Simulation summary

Within N12, tetragonal magnesium ruthenium germanide (MgRu2Ge2) in I4/mmm is found to have a unit cell volume of 166.1 Å³ and a number of formula units Z of 2. Within DFT-PBEsol, monoclinic intermetallic NbAu in P21/m is found to have a unit cell volume of 68.73 Å³ and a number of atoms in the cell of 4. monoclinic GaAlIn4Te2Se4 in Cm was studied in HSE06+D3, where its unit cell volume (Z = 2) equals 732.9 Å³. Within HSE03, BaSr4Mg in P4/mmm is found to have a unit cell volume (6 atoms) of 312.9 Å³ and a volume per atom of 52.16 Å³. Within DFT (LDA), trigonal Sn2S3Te in P3m1 is found to have a unit cell volume of 142.1 Å³, a number of formula units Z of 1 and a volume per atom of 23.69 Å³. Within DFT-PBEsol, cubic intermetallic W6PtAl in Pm-3 is found to have a unit cell volume (8 atoms) of 123.1 Å³ and a volume per atom of 15.38 Å³. tetragonal intermetallic MnCo2Pd in P4mm was studied in AM05, where its unit cell volume equals 48.84 Å³ and its number of formula units Z equals 1. Within DFT (LDA), AlCu in Pmma is found to have a unit cell volume (4 atoms) of 50.49 Å³. Within DFT-r2SCAN, L10 TiGa in P4/mmm is found to have a unit cell volume (2 atoms) of 30.86 Å³. Within PET-OMat-S (machine-learned potential), hexagonal intermetallic TiAu2 in P6/mmm is found to have a unit cell volume of 51.95 Å³ and a number of atoms in the cell of 3. trigonal Al3InN3As in P3m1 was studied in PET-MAD-S 1.6 (machine-learned potential), where its unit cell volume (8 atoms) equals 113.2 Å³. Within PET-OMat-S (machine-learned potential), trigonal intermetallic Ni5Al3 in P3m1 is found to have a unit cell volume (8 atoms) of 97.78 Å³.